Simulation summary

1. HfPd3Pt4 in Immm, #71: DFT (r2SCAN) Im ε_inter at ħω = 0.5 eV 84, Im ε_inter at ħω = 0.75 eV 67, Im ε_inter at ħω = 1 eV 56, Im ε_inter at ħω = 1.25 eV 41, Im ε_inter at ħω = 1.5 eV 33, Im ε_inter at ħω = 2 eV 27
2. YCuOS in Pmmn, #59: hybrid DFT (HSE06) calculated band gap 2.52 eV
3. Pd7BiP2 in I4/mmm, #139: DFT (r2SCAN) Fermi-level density of states 0.49 per eV per atom
4. InGa3Te2Se2 in R3m, -0.5% biaxial strain in the (0001) plane: rVV10 (remark: without LO-TO splitting) highest optical phonon frequency at Γ 267 cm-1
5. PuRhH4 in Cmcm: hybrid DFT (HSE06) calculated band gap 0.00 eV
6. C16H22N2 in P-1, #2: r2SCAN+rVV10 cell volume per atom 8.0 A^3/atom
7. K3HgNi2F9 in P-3m1: r2SCAN+U average QTAIM atomic volume of K 18.9 Å^3, average QTAIM atomic volume of Hg 17.1 Å^3, average QTAIM atomic volume of Ni 8.6 Å^3, average QTAIM atomic volume of F 14.1 Å^3
8. Th2NBiS in I-4m2, #119: LAK cell volume per atom 26.6 A^3/atom
9. KLi2PbF8 in P-1, #2: DFT (r2SCAN) VB effective density of states at room temperature 1.4e+21 cm⁻³, energy offset ΔE to the next same-spin valence band 0.23 eV, ΔE to VB top of opposite spin 0.40 eV
10. Cd2SnSiAs4 in I-4, #82, Sb_Sn defect, in the growth limit that most favours this defect: r2SCAN+rVV10 with HSE06 band edges ΔH_f (E_F = E_VBM + E_g/2) 0.49 eV
11. Mo10AlSn in C2/m: DFT (r2SCAN) density ρ 9.631 g/cm³, average nearest-neighbour interatomic distance 2.712 Å, lattice constant a 8.891 Å, unit-cell edge length b 6.433 Å, unit cell dimension c 7.026 Å, conventional unit cell angle β 108.5 deg
12. HfCuAl5 in P4/mmm, #123: DFT (r2SCAN) absorption cross section per particle volume (C_abs/V) for a small sphere immersed in water, 400 to 700 nm 13 μm²/μm³, absorption cross section per particle volume (C_abs/V) for a small sphere immersed in water, 700 to 1350 nm 4.8 μm²/μm³
13. Tl6Br5F in C2/m, #12: r2SCAN+rVV10 distance to the convex hull 52 meV atom⁻¹, crystal binding energy relative to isolated atoms 2.93 eV per atom, density ρ 7.09 g/cm³, ΔH_f (incl. SOC) -0.974 eV per atom
14. LiSrAs in P4/nmm: PET-OMat-S (machine-learned potential) lowest optical-branch frequency at the BZ center (negative for an imaginary mode) 89.56 cm-1, isotropic average of the lattice thermal conductivity tensor at room temperature 4.542 W/mK, in-plane (⊥ c) lattice thermal conductivity at room temperature 5.193 W/mK, phonon thermal conductivity along the c-axis at room temperature 3.241 W/mK, Tr(κ_L)/3 at room temperature with zero isotopic mass variance 4.661 W/mK
15. barium triflate in C2/c, #15: r2SCAN+rVV10 square root of the a-axis mean-square displacement of Ba at 298 K 0.169 Å, √⟨u_b²⟩ of Ba at 298 K 0.107 Å, 298 K rms displacement ⟨u_c²⟩^(1/2) of barium atoms 0.124 Å, square root of the a-axis mean-square displacement of C at 298 K 0.151 Å, √⟨u_b²⟩ of C at 298 K 0.180 Å, 298 K rms displacement ⟨u_c²⟩^(1/2) of carbon atoms 0.218 Å
16. BaSn in Cmcm, #63, n-type conduction: HSE06 + SOC thermopower at 600 K for a doping level of 1e+18 cm⁻³ -6 μV/K, thermopower at 600 K for a doping level of 1e+19 cm⁻³ -6 μV/K, thermopower at 600 K for a doping level of 1e+20 cm⁻³ -8 μV/K, thermopower at 600 K for a doping level of 1e+21 cm⁻³ -33 μV/K
17. InGaAsSb in Cc, #9: DFT (r2SCAN) average nearest-neighbor distance at the 4-coordinate In site 2.736 Å
18. La3BiO3 in C2/m, #12: r2SCAN shifted to the HSE06 gap calculated absorption edge offset above E_g 0.26 eV, energy at which direct absorption first reaches 10 per micrometre 1.67 eV, photovoltaic efficiency limit of a 0.5 μm film from direct optical transitions 25.2 %
19. TiTaC in P3m1, #156, (11-20) surface plane, slab thickness = 7.6 Å: optB88-vdW (remark: doubtful: it includes the strain energy of another functional's geometry) surface energy γ 3.25 J m-2
20. Sr2Ca2SbAsO in I4mm, #107, temp. 600 K: r2SCAN+rVV10 phonon thermal conductivity in the a direction inside one 100 nm grain 1.8 W/mK, b-axis lattice thermal conductivity of a single 100 nm grain 1.8 W/mK, grain-interior phonon thermal conductivity parallel to c at 100 nm grain size 0.81 W/mK
21. Pb2Mn2STe3 in C2/m, #12: SOGGA (remark: not the ground state) largest atomic spin magnetic moment 4.329 Bohr magnetons
22. Pt(SO4)2 in C2/m, at 600 K: r2SCAN+rVV10 frequency at 50% cumulative lattice thermal conductivity for 100 nm grains 70 cm-1, frequency at 90% cumulative lattice thermal conductivity for 100 nm grains 336 cm-1
23. Ca4SiP in I41/amd: DFT (r2SCAN) Fermi-level density of states 0.43 per eV per atom
24. PbLa3VO8 in Cmcm, #63, temp. 300 K: DFT (r2SCAN) median mean free path Λ of thermal energy carriers 13 nm, median phonon group velocity (heat-carrying modes) 2.1 km s⁻¹, median lifetime of heat-carrying phonons 6.4 ps
25. Fe4B3 in C2/c, #15: SevenNet-l3i5 (machine-learned potential) cell volume per atom 8.6 A^3/atom
26. Mg2Ag5Au5 in C2/m, #12: DFT (r2SCAN) Im ε_inter at ħω = 0.5 eV 133, Im ε_inter at ħω = 0.75 eV 60, Im ε_inter at ħω = 1 eV 25, Im ε_inter at ħω = 1.25 eV 13, Im ε_inter at ħω = 1.5 eV 7.7, Im ε_inter at ħω = 2 eV 4.1
27. Ti5GaAl4 in P4/mmm, #123: DFT (r2SCAN) reflectivity (450 nm) 50 %, reflectivity (550 nm) 49 %, reflectivity (633 nm) 49 %, reflectivity (650 nm) 50 %
28. AlB2-type titanium diboride in P6/mmm, #191: DFT (r2SCAN) color coordinate L* 79, CIELAB a* 0.00, b* value 5, chroma (C*_ab) 5
29. TlLaTeS in R-3m, #166: r2SCAN + SOC r²SCAN energy gap with spin-orbit interaction 1.45 eV
30. EuTiO3Cl in C2/m, at 300 K: DFT (r2SCAN) phonon thermal conductivity in the a direction inside one 100 nm grain 2.7 W/mK, b-axis lattice thermal conductivity of a single 100 nm grain 4.5 W/mK, grain-interior phonon thermal conductivity parallel to c at 100 nm grain size 1.4 W/mK
31. Rb2PaUO6 in P4/mmm, #123: DFT (r2SCAN) net spin moment 0.00 μB per atom
32. MnO(SeO4) in C2/c, #15: hybrid DFT (HSE06) optical permittivity ε_opt 5.43, refractive index 2.33, refractive index anisotropy (Δn) 0.659, reflectivity below the band gap 0.160, electronic polarizability α_e 12.0 Å³ per formula unit